Calculated properties

MS-PBEl run on Ti₂Ir₃Al in P4/mmm finished: unit cell volume = 86.15 Å³, number of atoms in the cell = 6